Formula, Symmetry, Case, Theory, Remark, Result
SrAsO3, #1, T = 300 K, DFT (r2SCAN), -, heat-carrier mean free path (median) 10 nm; median v_g of heat-carrying phonons 2.2 km/s; median lifetime of heat-carrying phonons 4.1 ps
Ga7P3As4, R3m, -, DFT (PBEsol), doubtful, ε(0) 14
ZnPtC4N4, #132, -, DFT (r2SCAN), -, electron occupation of the 2p subshell per nitrogen atom 3.8; centre of gravity of the occupied N 2p states with respect to the top of the valence band -2.87 eV
Tb2O3, Ia-3, at 300 K, DFT (r2SCAN), -, 50% thermal conductivity accumulation frequency at 100 nm grain size 71 1/cm; 90% thermal conductivity accumulation frequency at 100 nm grain size 144 1/cm